Computed values

We ran SevenNet-l3i5 (machine-learned potential) on Sb₃Se₂ (space group R3̄m) and found that its unit cell volume (hexagonal axes) is 431.6 Å³ and its number of formula units Z is 3. We ran DFT (PBEsol) on MgHg3S3Te (space group Pmn21) and found that its unit cell volume is 427.6 Å³ and its number of formula units Z is 2. We ran SevenNet-l3i5 (machine-learned potential) on BaFeGeO₆ (space group P312) and found that its unit cell volume is 128.9 Å³ and its number of formula units Z is 1. We ran MACE-MPA-0 (machine-learned potential) on Ta₃VO₁₀ (space group Pm) and found that its unit cell volume (14 atoms) is 193.4 Å³. We ran PET-OMAD-S (machine-learned potential) on In₂Ga₄AlP₇ (space group R3m) and found that its unit cell volume (hexagonal axes) is 908.7 Å³ and its number of formula units Z is 3. When FeB-type YNi (space group Pnma) is calculated with BLYP, the unit cell volume (8 atoms) is 167.7 Å³ and the volume per atom is 20.96 Å³. When MgTiPt₂ (space group Fm3̄m) is calculated with r2SCAN meta-GGA, the unit cell volume (16 atoms) is 250.1 Å³. We ran r²SCAN+rVV10 on InAsSSe₂ (space group P3m1) and found that its unit cell volume is 116.8 Å³, its number of atoms in the cell is 5 and its volume per atom is 23.36 Å³. When Ta₂RuAg (space group I4/mmm) is calculated with r2SCAN meta-GGA, the unit cell volume is 130.3 Å³ and the number of atoms in the cell is 8. When kagome Fe₃Sn₂ is calculated with DFT-LDA, the unit cell volume (hexagonal axes) is 445.5 Å³ and the number of formula units Z is 6. When D88 Zr₅Si₃ is calculated with BLYP, the unit cell volume is 321.4 Å³ and the number of atoms in the cell is 16. When Au (space group Fm-3m) is calculated with CHGNet 0.3.0 (machine-learned potential), the unit cell volume (4 atoms) is 72.60 Å³. We ran r2SCAN meta-GGA on Ti₇Pd₉Sb₉ (space group C2) and found that its unit cell volume (50 atoms) is 1049 Å³ and its volume per atom is 20.98 Å³. We ran r²SCAN+U on Mn₂Sb₂O₅ (space group C2) and found that its unit cell volume is 320.0 Å³, its number of atoms in the cell is 18 and its volume per atom is 17.78 Å³. We ran DFT (PBE) on rock salt magnesium sulfide (space group Fm3̄m) and found that its unit cell volume (Z = 4) is 143.0 Å³. When Ag3Au3O4 (space group R-3m) is calculated with AM05, the unit cell volume (hexagonal axes, 30 atoms) is 473.9 Å³ and the volume per atom is 15.80 Å³. We ran PBEsol+D3 on LiGaSSe (space group I2₁2₁2₁) and found that its unit cell volume is 333.3 Å³, its number of formula units Z is 4 and its volume per atom is 20.83 Å³. We ran DFT (PBEsol) on Mn4NiPd5Cu2 (space group I4/mmm) and found that its unit cell volume is 323.7 Å³, its number of atoms in the cell is 24 and its volume per atom is 13.49 Å³. We ran DFT (PBEsol) on HfWN₂ (space group P6̄m2) and found that its unit cell volume (4 atoms) is 42.59 Å³. We ran r²SCAN+rVV10 on lithium iodide (space group Cmcm) and found that its unit cell volume is 237.3 Å³ and its number of formula units Z is 4. We ran DFT (PBEsol) on LiAuBi2Se4 (space group P2/m) and found that its unit cell volume is 188.4 Å³ and its number of atoms in the cell is 8. We ran DFT-LDA on Ag₂HgSiTe₄ (space group I4̄2m) and found that its unit cell volume is 476.5 Å³, its number of atoms in the cell is 16 and its volume per atom is 29.78 Å³. When W₃Ir (space group Pm3̄n) is calculated with optB88-vdW, the unit cell volume (Z = 2) is 126.9 Å³. When Y4C3 (space group I-43d) is calculated with PET-OMat-S (machine-learned potential), the unit cell volume (Z = 4) is 493.3 Å³.